Calculated properties

Q: What does r²SCAN+U give for Cu4F8K in C2/m, No. 12?
A: The calculated VBM-to-CBM gap of the insulating spin channel is 4.73 eV.

Q: What does DFT-r2SCAN give for BaF11Pd2 in I4/mcm, No. 140?
A: The calculated VBM-to-CBM gap of the insulating spin channel is 1.94 eV.

Q: What does r²SCAN+U give for AsCr2MnO8 in Cmmm, No. 65?
A: The calculated VBM-to-CBM gap of the insulating spin channel is 1.78 eV.

Q: What does r²SCAN+rVV10 give for AmFrSe2 in R-3m, No. 166?
A: The calculated VBM-to-CBM gap of the insulating spin channel is 2.88 eV.